Computed values

orthorhombic CoMo₁₁ (Immm, orthorhombic) / r2SCAN meta-GGA (remark: another spin order may be lower) / net magnetic moment: 2.48 μB/formula unit
tetragonal Ba₅Pb₃ (I4/mcm, tetragonal) / r2SCAN meta-GGA / magnetic moment: 0.00 μB/formula unit